Hf₂VSi₂ (hafnium vanadium silicide) (P4/mbm, tetragonal) was studied in DFT-r2SCAN, where its states at the Fermi level equals 0.44 per eV per atom. Ba2Ag(BO3)2 (C2/m) was studied in DFT-r2SCAN, where its field gradient Vzz (Ag) equals 10.3 ×10²¹ V/m², its field gradient's asymmetry (Ag) equals 0.46, its field gradient Vzz (Ba) equals 8.41 ×10²¹ V/m², its field gradient's asymmetry (Ba) equals 0.17, its quadrupole coupling size (Ba) equals 48.0 MHz and its highest NQR line (Ba) equals 24.1 MHz. Within DFT-r2SCAN, Ba₂B₁₂H₁₂ (Fm-3, cubic) is found to have an interband ε2 (0.5 eV) of 15, an interband ε2 (0.75 eV) of 8.4, an interband ε2 (1 eV) of 7.4, an interband ε2 (1.25 eV) of 10, an interband ε2 (1.5 eV) of 3.8 and an interband ε2 (2 eV) of 1.4. Within DFT-r2SCAN, intermetallic MgTi (P4/nmm, tetragonal) is found to have a field gradient Vzz (Mg) of -0.90 ×10²¹ V/m², a field gradient's asymmetry (Mg) of 0.00, a quadrupole coupling size (Mg) of 4.31 MHz, a highest NQR line (Mg) of 1.29 MHz, a field gradient Vzz (Ti) of -0.64 ×10²¹ V/m² and a field gradient's asymmetry (Ti) of 0.00. A Si antisite on the C site neighboring an As dopant on a Si site in 4H-SiC was studied in DFT-HSE06 (remark: As_Si–Si_C can rearrange into a lower defect; shallow levels aren't counted), where its lowest stable charge equals -1 e. Within DFT-r2SCAN, ordered Ag₂In₂.₅Ga₀.₅ (C2/m, monoclinic) is found to have an interband ε2 (0.5 eV) of 140, an interband ε2 (0.75 eV) of 93, an interband ε2 (1 eV) of 83, an interband ε2 (1.25 eV) of 51, an interband ε2 (1.5 eV) of 33 and an interband ε2 (2 eV) of 16. Ba/Lu site exchange in BaLu₂O₄ (barium lutetium oxide) (Pnma, orthorhombic) (charge: 0) was studied in DFT-r2SCAN, where its energy to exchange two nearby atoms equals 2.59 eV. Within DFT-r2SCAN, Cr₅MnSi₂ (chromium manganese silicide) (P-4m2, tetragonal) is found to have a resistivity times mean free path along worst axis of 12.7 ×10⁻¹⁶ Ω m² and a spin polarisation of current of -19 %. Within r²SCAN+rVV10, a face-centered cubic Au(100)/cubic KBr(100) junction (remark: this method failed a lab check: work of separation) is found to have a work of separation of 0.450 J/m². the GaAs–Al₀.₃₁₂₅In₀.₆₈₇₅P heterointerface, (001) orientation, at the in-plane lattice constant of GaAs was studied in HSE06 with spin–orbit coupling, where its electron barrier from the first layer into the second equals 0.295 eV, its hole barrier from the first layer into the second equals 0.537 eV, its calculated first layer's gap equals 1.30 eV and its calculated second layer's gap equals 2.14 eV. Within DFT-HSE06, Ta₂Co₂AlSb (tantalum cobalt aluminum antimonide) (I-42d, tetragonal) is found to have a calculated band gap of 1.4 eV. Within DFT-r2SCAN, KRaBiTeO₆ (P4/nmm, tetragonal) is found to have a mean Bader basin volume (K) of 18.3 Å³, a mean Bader basin volume (Ra) of 25.4 Å³, a mean Bader basin volume (Bi) of 16.7 Å³, a mean Bader basin volume (Te) of 8.6 Å³ and a mean Bader basin volume (O) of 14.4 Å³. Within DFT-r2SCAN, InAl₃Ga₂N₆ (indium aluminum gallium nitride) (Cm, monoclinic) (+3% (001) biaxial strain, out-of-plane dimension fixed) is found to have a calculated smallest direct gap of 2.450 eV. LiScHfO₄ (lithium scandium hafnium oxide) (Imma, orthorhombic) was studied in DFT-r2SCAN, where its volume equals 12 Å³/atom. Holes in Ga8BiAs7 (F-43m) was studied in r²SCAN with spin–orbit coupling (remark: The undoped crystal's own electrons and holes change the coefficient by 10 μV/K or more up to 10¹⁹ per cm³ at 300 K, up to 10¹⁹ at 600 K and up to 10²⁰ at 900 K, and the second set's often at heavier doping and lower temperature too. Those values, of which some even have their sign reversed, hang on the gap, and on giving electrons and holes the same relaxation time. r2SCAN can close a real gap), where its Seebeck coefficient at 900 K (doping 1e+18 per cm³) equals -51 μV/K, its Seebeck coefficient at 900 K (doping 1e+19 per cm³) equals 46 μV/K, its Seebeck coefficient at 900 K (doping 1e+20 per cm³) equals 179 μV/K and its Seebeck coefficient at 900 K (doping 1e+21 per cm³) equals 69 μV/K. Au₆InSb (gold indium antimonide) (I4/mmm, tetragonal) was studied in DFT-r2SCAN (remark: metallic, and in good metals electrons carry most of the heat), where its bulk over shear modulus equals 5.46, its longitudinal sound speed equals 3.04 km/s, its transverse sound speed equals 1.17 km/s, its mean sound speed equals 1.32 km/s, its Debye temperature equals 147 K and its minimum lattice thermal conductivity equals 0.41 W/(m K). A neutral Pt vacancy (next to 1 As and 7 Pt) in Ba2Pt8As (Cm) (33-atom cell, from the pure elements) was studied in DFT-HSE06 (remark: doubtful: it includes the strain energy of another functional's geometry), where its formation energy equals 1.9 eV. Within DFT-r2SCAN, TiV₂C₂ (titanium vanadium carbide) (R-3m, rhombohedral) is found to have a lowest optical phonon at the zone centre (negative if imaginary) of 157.7 cm⁻¹. Within DFT-r2SCAN, intermetallic CuAg₅ (P4/mmm, tetragonal) is found to have a bulk modulus of 110 GPa. Within DFT-r2SCAN, the (211) surface of intermetallic Ta₈Ir (I4/mmm, tetragonal) is found to have a work function of 4.1 eV. Within r²SCAN+rVV10 and r²SCAN, La2Hf2O5Te2 (I4/mmm) is found to have a mean longitudinal polar phonon of 52 meV. Within DFT-r2SCAN, Cr3Si-type V₃As is found to have an elastic constant (C11) of 403 GPa, an elastic constant (C12) of 111 GPa and an elastic constant (C44) of 102 GPa. Ta₃Te₄Se₂ (P3m1, trigonal) was studied in r²SCAN+rVV10, where its net magnetic moment equals 0.0 μB/atom. Within DFT-r2SCAN, Na2AsS2 (C2/m) is found to have an interband ε2 (0.5 eV) of 1.5, an interband ε2 (0.75 eV) of 0.29, an interband ε2 (1 eV) of 0.12, an interband ε2 (1.25 eV) of 0.07, an interband ε2 (1.5 eV) of 0.08 and an interband ε2 (2 eV) of 0.25.